Computed values

AlMo2Si2 (I4/mmm, #139) by r²SCAN => total spin moment per formula unit 1.40 μB
IrYLaO5 (Cm, #8) by r²SCAN => total spin moment per formula unit 0.00 μB
WZn3O6 (R-3, #148) by HSE => total spin moment per formula unit 0.00 μB
Pt2CuO3 (C2/m, #12) by r²SCAN (remark: the magnetic order is undecided) => total spin moment per formula unit 0.00 μB
CoAuP (F-43m, #216) by WC (remark: another spin order may be lower) => total spin moment per formula unit 1.25 μB
Co3Si (Cmcm, #63) by r²SCAN => total spin moment per formula unit 3.42 μB
Rh2CuZn3 (Cmmm) by r²SCAN => total spin moment per formula unit 0.00 μB
PtNi4Fe3 (I4/mmm, #139) by r²SCAN (remark: another spin order may be lower) => total spin moment per formula unit 11.92 μB
AgRhC2O6 (R-3, #148) by r2SCAN+D4 => total spin moment per formula unit 0.00 μB
In2TaTi (P4/mmm, #123) by r²SCAN => total spin moment per formula unit 0.00 μB
Y3Ni6Zn2 (Im-3m) by r2SCAN+rVV10 => total spin moment per formula unit 0.00 μB
Cu2Nd2O5 (P4_2/m, #84) by r2SCAN+U (remark: 4f moments left out) => total spin moment per formula unit 0.00 μB